Pd3Ge2 (Cmcm) | r2SCAN | absorptive part of the interband relative permittivity at 0.5 eV 53 | absorptive part of the interband relative permittivity at 0.75 eV 41 | absorptive part of the interband relative permittivity at 1 eV 31 | absorptive part of the interband relative permittivity at 1.25 eV 25 | absorptive part of the interband relative permittivity at 1.5 eV 20 | absorptive part of the interband relative permittivity at 2 eV 18
AgGa4Al3 intermetallic (C2/m) | r2SCAN | bulk modulus K 57 GPa
NbMnCo (Imma) | r2SCAN | net magnetization 0.00 Bohr magnetons per atom
Sr3Ca2Hf4O13 (strontium calcium hafnium oxide) (Cmc21) | HSE06 | E_form -3.41 eV/atom
YNi4Al intermetallic (Cmmm) | r2SCAN | average volume per atom 13.8 Å³ per atom
BaLa4Sb5 (barium lanthanum antimonide) (Immm) | r2SCAN+rVV10 | reflectivity at 450 nm 34 % | reflectivity at 550 nm 29 % | reflectivity at 633 nm 30 % | reflectivity at 650 nm 30 %
K10Co4O9 (potassium cobalt oxide) (P1) | r2SCAN+U | D_calc 2.92 g cm⁻³ | signed distance to the hull of all other phases (positive above) -3 meV per atom
Ra2NpPuO6 (Fm-3m) | r2SCAN | valence-band separation E_v1 − E_v2 within the VBM spin channel 0.02 eV
Nb2W2C3 (R3m) | PET-OMAD-S (machine-learned potential) | bulk modulus K 291 GPa
CaNi2Sn2 intermetallic (I4/mmm) | r2SCAN | magnitude of the Ni quadrupole coupling constant 0.258 MHz | highest NQR transition frequency for Ni 0.129 MHz | EFG tensor eigenvalue V_zz for Sn 12.3 ×10²¹ V/m² | asymmetry parameter of the electric field gradient at Sn 0.00
Cs2Cu3ZrF12 (R-3m) | r2SCAN shifted to the HSE06 gap | n_o(589 nm) 1.51 | refractive index for 589 nm light polarised parallel to the c-axis 1.44
Ba2In2O5 (Ima2) | r2SCANh | threshold energy for strong absorption (10 per micrometer) 3.937 eV | reflectance R at λ = 589 nm 11.77 % | n(589 nm) 2.045 | extinction coefficient k at 589 nm 0.000 | n(193 nm) 2.140 | extinction coefficient k at 193 nm 0.448